Computed values

compound, symmetry, theory, remark, result
KLiSe, P4/nmm, SCAN, -, cell volume (6 atoms) 145.4 Å³
Mg3VO4, Cmmm, HISS, not the ground state, unit-cell volume (16 atoms) 151.2 Å³
YCu2, Imma, PBE, -, volume of the conventional unit cell (12 atoms) 217.0 Å³; volume per atom 18.08 Å³
Na12Au2CuAgO8, Amm2, PBE, -, unit cell volume 878.9 Å³; number of formula units Z 2
Rb2ZrV2O8, P-3, r2SCAN+U, -, volume of the unit cell 248.4 Å³; number of formula units Z 1
wurtzite InN, -, GFN1-xTB (tight binding), -, volume of the conventional unit cell 69.66 Å³; number of formula units Z 2
W3MoSi8, Cmmm, PBEsol, -, unit-cell volume 321.4 Å³; number of formula units Z 2
La2RhSe, P4/mmm, r2SCAN, -, unit cell volume (4 atoms) 109.7 Å³
Li2Ga2Se3S, Cm, PET-OMAD-S (machine-learned potential), -, unit-cell volume (16 atoms) 352.2 Å³; volume per atom 22.01 Å³
B2 FeAl, -, PBEsol, -, conventional cell volume (2 atoms) 23.05 Å³; volume per atom 11.53 Å³
SrNiH6, R-3m, r2SCAN, -, volume of the unit cell (hexagonal axes) 224.7 Å³; number of formula units Z 3
Ga4PAsBiSb, Pm, r2SCAN, -, volume of the conventional unit cell (Z = 1) 205.4 Å³
TeS2, R-3m, rev-vdW-DF2, -, "cell volume V (hexagonal axes, Z = 3) 223.6 Å³"
LiMn2O4, P2/m, r2SCAN+U, -, unit cell volume (7 atoms) 75.88 Å³
Tl2CdSnSe4, I-42m, r2SCAN+rVV10, -, unit-cell volume (16 atoms) 445.6 Å³
CsTlCl3, Fm-3m, r2SCAN, -, unit cell volume 1395 Å³; number of formula units Z 8
Hf2MoCu, Fm-3m, r2SCAN, -, volume of the unit cell (16 atoms) 277.5 Å³
Pd, Fm-3m, LAK, -, volume of the unit cell (4 atoms) 65.47 Å³; volume per atom 16.37 Å³
Cr2TaNbO8, Imm2, PBEsol, -, unit cell volume 257.1 Å³; number of formula units Z 2; volume per atom 10.71 Å³
K3BrI2, P-3m1, N12, -, unit cell volume (Z = 1) 252.4 Å³; volume per atom 42.07 Å³
Hg3SSe2, Cc, MACE-MPA-0 (machine-learned potential), -, volume of the conventional unit cell (Z = 4) 712.9 Å³
Zr2PdSb3, P-4m2, HSE06, -, unit-cell volume 133.3 Å³; number of formula units Z 1
W2MoSnS8, P-6m2, GFN1-xTB (tight binding), doubtful: it relaxed to a cell whose proportions differ from the given one's by over 8%, volume of the unit cell (12 atoms) 205.1 Å³
SiC, P-6m2, AM05, -, cell volume 17.75 Å³; number of formula units Z 1
Rb2SrSn2Te4, C2/m, r2SCAN, -, unit cell volume 705.2 Å³; number of atoms in the cell 18
Mg3Ir2RhIn3, P-62m, LDA, -, unit cell volume 151.3 Å³; number of formula units Z 1; volume per atom 16.81 Å³
CaAg6Sb2, P4/mmm, r2SCAN-L, -, volume of the conventional unit cell 197.2 Å³; number of atoms in the cell 9
Sr2HfPbO6, Fm-3m, PBE, -, unit cell volume (Z = 4) 596.9 Å³; volume per atom 14.92 Å³
MnPdPtNi, Pmmm, PBE, -, unit cell volume 55.60 Å³; number of formula units Z 1
K2S, Fm-3m, HSEsol, -, unit cell volume (12 atoms) 393.8 Å³
ZrO(NO3)2, Pna21, r2SCAN+rVV10, -, unit cell volume (Z = 4) 485.6 Å³; volume per atom 12.14 Å³
Pd5Hg, C2/m, HISS, -, cell volume (Z = 2) 188.7 Å³